tetragonal Hf2VMoGa2 in P-4m2 by PET-OMat-S (machine-learned potential) → E_form -0.4 eV per atom
orthorhombic La2AgZn5 in Cmcm by DFT (r2SCAN) → E_form -0.3 eV per atom
monoclinic C7H7ClCuNO2 in P21/c by r2SCAN+rVV10 → E_form -0.3 eV per atom